| Crystal | Symmetry | Method | Result |
|---|---|---|---|
| Al<sub>2</sub>Cu<sub>2</sub>Pt | I-42d | r2SCAN+rVV10 | volume of the conventional unit cell (Z = 4) 331.6 Å³; volume per atom 16.58 Å³ |
| InLaSrS<sub>4</sub> | Pnma | r2SCAN meta-GGA | cell volume 685.7 Å³; number of atoms in the cell 28 |
| iron | Fm-3m | DFT-LDA | cell volume V (4 atoms) 38.43 Å³; volume per atom 9.607 Å³ |
| FePt2Mn | Cmmm | HSE12s | volume of the unit cell 121.2 Å³; number of atoms in the cell 8 |
| gold | - | r2SCAN meta-GGA | volume of the conventional unit cell (4 atoms) 70.26 Å³; volume per atom 17.57 Å³ |
| WSn<sub>3</sub>Cu<sub>8</sub>Se<sub>4</sub>S<sub>8</sub> | Cm | r2SCAN meta-GGA | unit-cell volume (Z = 2) 991.7 Å³ |
| disilicon dinitride oxide | Cmc2<sub>1</sub> | SCAN | cell volume V 235.8 Å³; number of formula units Z 4 |
| FeN | P42/mmc | r2SCAN meta-GGA | volume of the unit cell (12 atoms) 129.6 Å³ |
| BAsO<sub>3</sub>Se | P2<sub>1</sub> | r2SCAN+rVV10 | cell volume V (72 atoms) 1195 Å³; volume per atom 16.60 Å³ |
| In<sub>3</sub>Hf<sub>2</sub>La | P4/mmm | DFT (PBEsol) | conventional cell volume (6 atoms) 142.3 Å³ |
| monoclinic cobalt monogermanide | C2/m | DFT-LDA | unit-cell volume (16 atoms) 200.1 Å³ |
| VNb<sub>2</sub>CN<sub>2</sub> | Amm2 | optPBE-vdW | unit cell volume (12 atoms) 126.2 Å³; volume per atom 10.52 Å³ |
| PtBaTe | P6<sub>3</sub>/mmc | r2SCAN meta-GGA | unit-cell volume (Z = 2) 175.1 Å³ |
| In<sub>2</sub>AlGaN<sub>4</sub> | Pc | r2SCAN+D3(BJ)-ATM | cell volume V 206.8 Å³; number of formula units Z 2 |
| ZnSn<sub>4</sub>Se<sub>5</sub> | I4 | r2SCAN meta-GGA | conventional cell volume (20 atoms) 533.3 Å³ |
| MnNi2 | Immm | r2SCAN meta-GGA | conventional cell volume (6 atoms) 68.28 Å³ |
| C11H15N3O5 | P21 | r2SCAN+rVV10 | conventional cell volume (68 atoms) 615.4 Å³; volume per atom 9.050 Å³ |
| Sr<sub>3</sub>SSe<sub>2</sub> | P-3m1 | DFT (PBEsol) | volume of the conventional unit cell 172.7 Å³; number of atoms in the cell 6 |
| antiperovskite Ca3SnO | Pm-3m | TPSS | unit cell volume 113.0 Å³; number of atoms in the cell 5 |
| MoV<sub>4</sub> | R-3m | optPBE-vdW | unit-cell volume (hexagonal axes) 208.8 Å³; number of formula units Z 3 |
| thallium(I) selenide | P-3m1 | MACE-MPA-0 (machine-learned potential) | volume of the conventional unit cell (3 atoms) 106.0 Å³ |
| Co<sub>2</sub>H | Pn-3m | r2SCAN meta-GGA | volume of the unit cell (Z = 2) 49.20 Å³ |
| Al<sub>6</sub>SbAs<sub>5</sub> | Cm | MACE-MPA-0 (machine-learned potential) | unit cell volume 595.9 Å³; number of atoms in the cell 24 |
| In4As3Sb | R3m | GFN1-xTB (tight binding) | unit cell volume (hexagonal axes) 712.9 Å³; number of formula units Z 3 |